First-principles data

1. MgTa2O6 (Pbcn): NEVPT2 Ni²⁺ ³A_2 → ³T_2 transition energy 0.76 eV, E(³T_1(F)) of Ni²⁺ 1.30 eV, Ni(II) ³T1(P) d–d band energy 3.00 eV